{"compound": "K3Mo4O12", "space_group": "P4/mmm", "method": "r²SCAN", "cell volume V [Å³]": 235.2, "number of atoms in the cell": 19}
{"compound": "TiNiGa", "space_group": "P-62m, #189", "method": "PET-OMat-S (machine-learned potential)", "conventional cell volume [Å³]": 125.3, "number of formula units Z": 3}
{"compound": "KBaAg2Te4", "space_group": "I4mm", "method": "r2SCAN+rVV10", "volume of the conventional unit cell (Z = 2) [Å³]": 490.9, "volume per atom [Å³]": 30.68}
{"compound": "HfTaC2", "space_group": "P4/mmm, #123", "method": "GGA-PBE", "conventional cell volume [Å³]": 47.23, "number of atoms in the cell": 4, "volume per atom [Å³]": 11.81}
{"compound": "Cd3ZnS4", "space_group": "P-43m, #215", "method": "r²SCAN", "unit cell volume (8 atoms) [Å³]": 190.0, "volume per atom [Å³]": 23.75}
{"compound": "TaSn2", "space_group": "I4/mcm", "method": "GGA-PBEsol", "unit cell volume [Å³]": 261.6, "number of formula units Z": 4}
{"compound": "ZnHfN2", "space_group": "P3m1, #156", "method": "r2SCANh", "cell volume [Å³]": 48.08, "number of formula units Z": 1, "volume per atom [Å³]": 12.02}
{"compound": "Al2PAs", "space_group": "Pmn21, #31", "method": "GFN1-xTB (tight binding)", "cell volume V [Å³]": 171.6, "number of atoms in the cell": 8, "volume per atom [Å³]": 21.45}